- VNi2P3 (No. 26): r²SCAN total spin moment per formula unit 0.00 μB